Simulation summary

r2SCAN meta-GGA run on La2MgPt4Si3 in P-4m2 finished: mean Bader basin volume (La) = 20.5 Å³, mean Bader basin volume (Mg) = 5.6 Å³, mean Bader basin volume (Pt) = 25.0 Å³, mean Bader basin volume (Si) = 13.8 Å³